Computed values

Formula	Space group	Functional	Result
Be3WN4	I-42m	r2SCAN meta-GGA	cell volume 142.7 Å³; number of formula units Z 2
Zr2RuC	P63/mmc	r2SCAN meta-GGA	conventional cell volume (Z = 2) 124.9 Å³; volume per atom 15.61 Å³
tetragonal Ga5NP4	I-4	MACE-MPA-0+D3(BJ) (machine-learned potential)	cell volume (20 atoms) 360.6 Å³
monoclinic TaHf2C2	C2/c	GGA-PBEsol	unit-cell volume (20 atoms) 279.8 Å³
orthorhombic PdNa2H3	Cmmm	HSE06 hybrid DFT	volume of the unit cell (Z = 4) 360.7 Å³
InAgRb2Cl6 double perovskite	-	r2SCAN meta-GGA	volume of the unit cell 1129 Å³; number of atoms in the cell 40
hexagonal La2RbCsO4	P-6m2	HSE06 hybrid DFT	conventional cell volume (8 atoms) 163.2 Å³; volume per atom 20.40 Å³
tetragonal NiGeWO6	P-42_1m	r²SCAN+U	conventional cell volume 184.5 Å³; number of atoms in the cell 18; volume per atom 10.25 Å³
CsLiSO4	Pnma	revPBE+D3	unit cell volume 467.6 Å³; number of atoms in the cell 28; volume per atom 16.70 Å³
tetragonal Ni2PtFe5	I4/mmm	HSEsol	conventional cell volume (Z = 2) 194.5 Å³
orthorhombic SnSrC	Cmce	r2SCAN meta-GGA	unit cell volume 3102 Å³; number of formula units Z 40; volume per atom 25.85 Å³
orthorhombic CrAcS3	Pnma	r2SCAN meta-GGA	conventional cell volume (20 atoms) 423.2 Å³; volume per atom 21.16 Å³
orthorhombic PtSc	Pnma	r2SCAN meta-GGA	volume of the unit cell 148.1 Å³; number of formula units Z 4; volume per atom 18.51 Å³
orthorhombic Ti6TeSe3	Amm2	r²SCAN+D3(BJ)	unit cell volume (20 atoms) 384.9 Å³
ScCuSi	Pnma	r2SCAN meta-GGA	cell volume 186.5 Å³; number of atoms in the cell 12
monoclinic Pb2Cd2SeS3	C2	HISS	conventional cell volume 381.1 Å³; number of formula units Z 2